wolframite-type indium vanadate (P2/c, monoclinic) by r²SCAN → computed band gap 1.98 eV
Mn2Ir9Zn (P4/mmm) by r²SCAN → states at the Fermi level 1.03 per eV per atom
LaY$_3$Cr$_4$O$_{12}$ (Pm, monoclinic) by r2SCAN+U → elastic constant (C46) -1.9 GPa
VZnC (P2$_1$/m, monoclinic) by r²SCAN → volume 10.9 Å³ per atom
ZnGeP2 (I-42d), on the lattice of ZnGeAs2 by PET-OMAD-S+D3(BJ) (machine-learned potential) → lowest optical phonon at the zone centre (negative if imaginary) 102.5 cm⁻¹
Na$_2$BeTiS$_4$ (I$\bar{4}$, tetragonal) by r2SCAN + spin-orbit coupling → valence spin splitting 2 meV, valence spin splitting coefficient α 0.05 eV Å, conduction spin splitting 0.00 meV
HoTi2Al (P63/mmc) by r²SCAN → formation energy 0.07 eV per atom
Na2MnGaS4 (I-4) by r²SCAN → formation energy -1.08 eV per atom
monolayer GeSe on Pd(100) by r2SCAN+rVV10 (remark: the sheet didn't stay whole) → unrelaxed work of separation 3.083 J/m², work function of the contact 5.175 eV, change of vacuum level on adding the sheet -0.971 eV
Sn in place of Si at the interface of NiSi(100) on Si(111), 1.3×10¹⁴ per cm² by r²SCAN (remark: the contact is strongly strained; an idealized interface; this method failed its lab check) → energy relative to the main interface site (in place of Si, in the interior of Si) 0.17 eV, energy relative to the main interface site (in place of Si, in the sixth atomic layer of Si) 0.10 eV, energy relative to the main interface site (in place of Si, in the third atomic layer of Si) 0.02 eV, energy relative to the main interface site (in place of Si, in the second atomic layer of Si) 0.00 eV, energy relative to the main interface site (in place of Si, in the first atomic layer of Si) 0.06 eV, energy relative to the main interface site (in place of Si, in the interior of NiSi) 0.70 eV
Nb$_6$C$_5$/c-BN(001) metal-semiconductor junction by r2SCAN with HSE06 band edges (remark: this method failed its lab check) → electron barrier 3.07 eV, hole barrier 2.71 eV
FeMo$_3$S$_4$ (P$\bar{1}$, triclinic), calculated at 600 K by r²SCAN → frequency below which heat is carried in 100 nm grains (50%) 59 cm-1, frequency below which heat is carried in 100 nm grains (90%) 228 cm-1
K$_2$LiPS$_4$ (Fddd, orthorhombic) by r2SCAN + spin-orbit coupling → valence spin splitting 0.00 meV, valence spin splitting coefficient α 0.00 eV Å, conduction spin splitting 0.00 meV, conduction spin splitting coefficient α 0.00 eV Å
Tl$_2$GeS$_3$ (P$\bar{1}$, triclinic) by r2SCAN+rVV10 → energy above hull 0.0 meV/atom, cohesive energy 3.50 eV/atom, density 6.06 g/cm³, formation energy with spin-orbit coupling -0.447 eV/atom [experiment: density = 5.95 g/cm³ (triclinic, calculated from measured cell, X-ray)]
CaSc2Te4 (P2/m) by r2SCAN + spin-orbit coupling (remark: The undoped crystal's own electrons and holes change the coefficient by 10 μV/K or more up to 10¹⁸ per cm³ at 300 K, up to 10¹⁹ at 600 K and up to 10²⁰ at 900 K, and the second set's often at heavier doping and lower temperature too. Those values hang on the gap, and on giving electrons and holes the same relaxation time. r2SCAN usually makes a gap too narrow. HSE06 gives these bands a gap of 0.54 eV) → undoped conductivity over relaxation time (best conducting, 300 K) 0.044 ×10¹⁸ per Ω m s, undoped conductivity over relaxation time (best conducting, 600 K) 0.77 ×10¹⁸ per Ω m s, undoped conductivity over relaxation time (best conducting, 900 K) 2.6 ×10¹⁸ per Ω m s, undoped conductivity over relaxation time (second, 300 K) 0.037 ×10¹⁸ per Ω m s, undoped conductivity over relaxation time (second, 600 K) 0.65 ×10¹⁸ per Ω m s, undoped conductivity over relaxation time (second, 900 K) 2.2 ×10¹⁸ per Ω m s
V$_4$Mo$_5$ (C2/m, monoclinic) by r²SCAN → colour CIELAB (L*) 82, colour CIELAB (a*) -1, colour CIELAB (b*) 2, colour CIELAB (C*) 2
tantalum-oxygen glass (28.6 at.% Ta and 71.4 at.% O), gallium incorporated on the tantalum site, ⟨…⟩ over sites by HSE (remark: this method failed its lab check; a learned potential made the glass) → transition level above valence band (0/-1) 2.11 eV, transition level below conduction band (0/-1) 2.77 eV, transition level above valence band (-1/-2) 1.16 eV, transition level below conduction band (-1/-2) 3.72 eV, transition level above valence band (0/-2) 1.64 eV, transition level below conduction band (0/-2) 3.25 eV
TiAgAl$_3$ (P3m1, trigonal), under an applied pressure of 15 GPa by r²SCAN → volume 16.0 Å³ per atom
Mo$_3$Al$_4$B$_2$ (Cmmm, orthorhombic) by r²SCAN (remark: the magnetic order is undecided) → largest atomic moment 0.38 μB, magnetisation 0.06 T, size of the spin polarisation at Fermi level 9 %, lead of parallel spins over the best other order 0.0 meV per magnetic atom
Sr$_3$Ti$_2$MoO$_9$ (C2/m, monoclinic) by r2SCAN+U → bulk modulus 184 GPa
NaRuH2Cl8 (C2/m) by r2SCAN+rVV10 → formation energy -0.92 eV per atom
LiBeAs (P4/nmm, tetragonal) by r²SCAN → mean on site force constant (Li) 30 N/m, mean on site force constant (Be) 94 N/m, mean on site force constant (As) 140 N/m
Mo2STe3 (C2/m) by HLE17 → computed band gap 0.63 eV
IrAsTe (P2$_1$/c, monoclinic), 193Ir Mössbauer spectrum by r²SCAN → isomer shift against Ir metal (Ir) -0.32 mm/s